| formula | symmetry | theory | result |
|---|---|---|---|
| MgCu2Ag | Pmmn | r²SCAN | electrons per atom (filled shells, Cu 3d) 9.8; band centre from the Fermi level (filled shells, Cu 3d) -2.89 eV; electrons per atom (filled shells, Ag 4d) 9.9; band centre from the Fermi level (filled shells, Ag 4d) -5.53 eV |
| Ru2 Sn1 Zr1 | No. 123 | r²SCAN | electrons per atom (filled shells, Sn 5p) 2.7; band centre from the Fermi level (filled shells, Sn 5p) -4.35 eV |
| Al1 Ga1 Mg1 Se1 Te3 | No. 1 | r²SCAN+rVV10 | electrons per atom (filled shells, Te 5p) 4.5; band centre from the valence band top (filled shells, Te 5p) -1.85 eV; electrons per atom (filled shells, Se 4p) 4.7; band centre from the valence band top (filled shells, Se 4p) -2.48 eV |
| B1 Ni3 Y1 Zn1 | No. 191 | r²SCAN | electrons per atom (filled shells, Y 4d) 2.3; band centre from the Fermi level (filled shells, Y 4d) -2.94 eV; electrons per atom (filled shells, Ni 3d) 8.8; band centre from the Fermi level (filled shells, Ni 3d) -2.46 eV; electrons per atom (filled shells, Zn 3d) 9.9; band centre from the Fermi level (filled shells, Zn 3d) -7.54 eV |
| Br2 Ni1 S2 Se4 | No. 2 | r²SCAN+rVV10 | electrons per atom (filled shells, Ni 3d) 8.8; band centre from the valence band top (filled shells, Ni 3d) -1.30 eV; electrons per atom (filled shells, Se 4p) 3.9; electrons per atom (filled shells, S 3p) 4.2; electrons per atom (filled shells, Br 4p) 5.4; band centre from the valence band top (filled shells, Br 4p) -2.73 eV |
| C7H7CoNO6 | C2/c | r²SCAN+rVV10 | electrons per atom (filled shells, C 2p) 2.3; band centre from the valence band top (filled shells, C 2p) -6.30 eV; electrons per atom (filled shells, O 2p) 4.8; band centre from the valence band top (filled shells, O 2p) -4.87 eV |
| Co6 Ge6 Y1 | No. 71 | r²SCAN | electrons per atom (filled shells, Ge 4p) 2.9; band centre from the Fermi level (filled shells, Ge 4p) -4.18 eV |
| Ag1 Ba4 O12 Ta3 | No. 229 | r²SCAN | electrons per atom (filled shells, Ag 4d) 9.8; band centre from the valence band top (filled shells, Ag 4d) -2.26 eV; electrons per atom (filled shells, Ba 5p) 5.9; band centre from the valence band top (filled shells, Ba 5p) -13.30 eV; electrons per atom (filled shells, Ta 5d) 2.4; band centre from the valence band top (filled shells, Ta 5d) -5.98 eV |
| La2ZnIn3 | Cm | r²SCAN | electrons per atom (filled shells, La 5d) 2.3; band centre from the Fermi level (filled shells, La 5d) -1.98 eV; electrons per atom (filled shells, La 4f) 0.1; band centre from the Fermi level (filled shells, La 4f) -1.40 eV; electrons per atom (filled shells, Zn 3d) 9.9; band centre from the Fermi level (filled shells, Zn 3d) -7.49 eV |
| Co1 Ga5 Ir4 | No. 123 | r²SCAN | electrons per atom (filled shells, Co 3d) 8.0; band centre from the Fermi level (filled shells, Co 3d) -2.04 eV; electrons per atom (filled shells, Ir 5d) 8.1; band centre from the Fermi level (filled shells, Ir 5d) -3.60 eV; electrons per atom (filled shells, Ga 4s) 1.0; band centre from the Fermi level (filled shells, Ga 4s) -8.53 eV |
| Rb3RuF6 | P-1 | r²SCAN | electrons per atom (filled shells, Rb 4p) 6.0; band centre from the valence band top (filled shells, Rb 4p) -10.96 eV; electrons per atom (filled shells, Ru 4d) 6.0; band centre from the valence band top (filled shells, Ru 4d) -2.30 eV; electrons per atom (filled shells, F 2p) 5.7; band centre from the valence band top (filled shells, F 2p) -5.14 eV |
| As1 Co1 Fe1 | No. 189 | r²SCAN | electrons per atom (filled shells, Fe 3d) 6.7; band centre from the Fermi level (filled shells, Fe 3d) -3.07 eV; electrons per atom (filled shells, Co 3d) 8.0; band centre from the Fermi level (filled shells, Co 3d) -1.90 eV; electrons per atom (filled shells, As 4s) 1.6; band centre from the Fermi level (filled shells, As 4s) -12.92 eV |
| Ag2 La3 Si4 Zn2 | No. 71 | r²SCAN | electrons per atom (filled shells, La 5d) 2.4; band centre from the Fermi level (filled shells, La 5d) -2.20 eV; electrons per atom (filled shells, La 4f) 0.1; band centre from the Fermi level (filled shells, La 4f) -1.84 eV; electrons per atom (filled shells, Ag 4d) 9.7; band centre from the Fermi level (filled shells, Ag 4d) -5.28 eV |
| O10 Pb1 Si1 Te1 Zn4 | No. 62 | r²SCAN | electrons per atom (filled shells, Si 3p) 0.9; band centre from the valence band top (filled shells, Si 3p) -4.55 eV; electrons per atom (filled shells, Te 5s) 0.7; band centre from the valence band top (filled shells, Te 5s) -9.81 eV; electrons per atom (filled shells, Te 5p) 1.2; band centre from the valence band top (filled shells, Te 5p) -5.57 eV |
| Ca1 Li4 P2 | No. 166 | r²SCAN | electrons per atom (filled shells, P 3p) 5.0; band centre from the valence band top (filled shells, P 3p) -1.61 eV |
| Al6 Ga2 Zr1 | No. 12 | r²SCAN | electrons per atom (filled shells, Zr 4d) 3.4; band centre from the Fermi level (filled shells, Zr 4d) -2.12 eV; electrons per atom (filled shells, Ga 4s) 1.1; band centre from the Fermi level (filled shells, Ga 4s) -6.16 eV; electrons per atom (filled shells, Ga 4p) 2.1; band centre from the Fermi level (filled shells, Ga 4p) -3.92 eV |
| LaRuIrP2 | I-4m2 | r²SCAN | electrons per atom (filled shells, La 5d) 2.1; band centre from the Fermi level (filled shells, La 5d) -3.01 eV; electrons per atom (filled shells, La 4f) 0.2; band centre from the Fermi level (filled shells, La 4f) -1.81 eV; electrons per atom (filled shells, Ru 4d) 7.2; band centre from the Fermi level (filled shells, Ru 4d) -3.22 eV |
| Ba2GaAsTe5 | Pnma | r²SCAN+rVV10 | electrons per atom (filled shells, Ba 5p) 6.0; band centre from the valence band top (filled shells, Ba 5p) -12.82 eV; electrons per atom (filled shells, Ga 4s) 1.1; band centre from the valence band top (filled shells, Ga 4s) -6.67 eV; electrons per atom (filled shells, Ga 4p) 2.0; band centre from the valence band top (filled shells, Ga 4p) -4.47 eV |
| Br1 Gd1 Mo1 O4 | No. 2 | r²SCAN | electrons per atom (filled shells, O 2p) 4.7; band centre from the valence band top (filled shells, O 2p) -3.73 eV; electrons per atom (filled shells, Br 4p) 5.4; band centre from the valence band top (filled shells, Br 4p) -1.33 eV |
| CsAgPtF6 | P312 | r²SCAN | electrons per atom (filled shells, Cs 5p) 6.0; band centre from the valence band top (filled shells, Cs 5p) -6.15 eV; electrons per atom (filled shells, Ag 4d) 9.9; band centre from the valence band top (filled shells, Ag 4d) -0.58 eV; electrons per atom (filled shells, Pt 5d) 7.4; band centre from the valence band top (filled shells, Pt 5d) -3.56 eV |
| Ba3 Ga4 Zn4 | No. 71 | r²SCAN | electrons per atom (filled shells, Ga 4p) 3.2; band centre from the Fermi level (filled shells, Ga 4p) -1.76 eV |
| Cd1 Mg1 Se2 | No. 31 | r²SCAN+rVV10 | electrons per atom (filled shells, Cd 4d) 10; band centre from the valence band top (filled shells, Cd 4d) -8.11 eV; electrons per atom (filled shells, Se 4p) 5.3; band centre from the valence band top (filled shells, Se 4p) -2.04 eV |
| S1 Se7 Zn8 | No. 216 | r²SCAN | electrons per atom (filled shells, Zn 3d) 10; band centre from the valence band top (filled shells, Zn 3d) -6.40 eV; electrons per atom (filled shells, Se 4p) 5.2; band centre from the valence band top (filled shells, Se 4p) -2.46 eV; electrons per atom (filled shells, S 3p) 5.2; band centre from the valence band top (filled shells, S 3p) -2.95 eV |
| Br4 Rb3 Tl1 | No. 139 | r²SCAN+rVV10 | electrons per atom (filled shells, Rb 4p) 6.0; band centre from the valence band top (filled shells, Rb 4p) -9.66 eV; electrons per atom (filled shells, Tl 6s) 2.0; band centre from the valence band top (filled shells, Tl 6s) -3.67 eV; electrons per atom (filled shells, Tl 6p) 0.8; electrons per atom (filled shells, Br 4p) 5.7 |
| Sr2MnPt4Ga3 | P-4m2 | r²SCAN | electrons per atom (filled shells, Mn 3d) 5.5; band centre from the Fermi level (filled shells, Mn 3d) -3.41 eV; electrons per atom (filled shells, Pt 5d) 9.1; band centre from the Fermi level (filled shells, Pt 5d) -3.64 eV; electrons per atom (filled shells, Ga 4s) 1.4; band centre from the Fermi level (filled shells, Ga 4s) -6.76 eV |
| As1 La7 S5 | No. 63 | r²SCAN+rVV10 | electrons per atom (filled shells, La 5d) 2.1; electrons per atom (filled shells, La 4f) 0.2; band centre from the Fermi level (filled shells, La 4f) -2.34 eV; electrons per atom (filled shells, As 4s) 1.5; band centre from the Fermi level (filled shells, As 4s) -10.68 eV; electrons per atom (filled shells, As 4p) 3.7 |
| Al1 Ba2 Sn2 | No. 72 | r²SCAN | electrons per atom (filled shells, Sn 5p) 3.6; band centre from the Fermi level (filled shells, Sn 5p) -1.43 eV |
| In2 La2 Mg1 | No. 12 | r²SCAN | electrons per atom (filled shells, In 5p) 2.5; band centre from the Fermi level (filled shells, In 5p) -1.32 eV |
| Pt1 Rh1 Sn4 Sr2 | No. 38 | r²SCAN | electrons per atom (filled shells, Rh 4d) 8.6; band centre from the Fermi level (filled shells, Rh 4d) -2.36 eV; electrons per atom (filled shells, Pt 5d) 9.1; band centre from the Fermi level (filled shells, Pt 5d) -3.60 eV; electrons per atom (filled shells, Sn 5s) 1.5; band centre from the Fermi level (filled shells, Sn 5s) -7.43 eV |
| Cu1 Ga1 Mg3 Pd1 Y3 | No. 174 | r²SCAN | electrons per atom (filled shells, Y 4d) 2.2; band centre from the Fermi level (filled shells, Y 4d) -1.73 eV; electrons per atom (filled shells, Pd 4d) 9.3; band centre from the Fermi level (filled shells, Pd 4d) -3.46 eV; electrons per atom (filled shells, Cu 3d) 9.8; band centre from the Fermi level (filled shells, Cu 3d) -3.10 eV |
| Cr1 Cu1 O6 Ta1 | No. 102 | r²SCAN+U | electrons per atom (filled shells, Cu 3d) 8.9; band centre from the valence band top (filled shells, Cu 3d) -5.03 eV; electrons per atom (filled shells, Cr 3d) 3.9; band centre from the valence band top (filled shells, Cr 3d) -3.34 eV; electrons per atom (filled shells, Ta 5d) 2.3; band centre from the valence band top (filled shells, Ta 5d) -4.43 eV |
| B4 Er1 W1 | No. 55 | r²SCAN | electrons per atom (filled shells, Er 5d) 2.1; band centre from the valence band top (filled shells, Er 5d) -3.89 eV; electrons per atom (filled shells, W 5d) 4.8; band centre from the valence band top (filled shells, W 5d) -3.37 eV; electrons per atom (filled shells, B 2p) 2.5; band centre from the valence band top (filled shells, B 2p) -4.56 eV |